Simulation summary

## KZnGe in P4/nmm
r²SCAN results
formation energy: -0.1 eV/atom